Calculated properties

Crystal & Symmetry & Theory & Result \\
\hline
tetragonal Mn₂YGe₂ & I4/mmm & HSE06 & conventional cell volume (Z = 2) 190.4 Å³; volume per atom 19.04 Å³ \\
orthorhombic ordered Ga₀.₆Al₀.₄As₀.₂Sb₀.₈ & Imm2 & PBEsol & conventional cell volume 551.7 Å³; number of atoms in the cell 20 \\
SC16 gallium arsenide & - & BEEF-vdW & conventional cell volume 358.4 Å³; number of formula units Z 8 \\
PbGeO2 & P4/nmm & LDA & conventional cell volume (8 atoms) 129.0 Å³ \\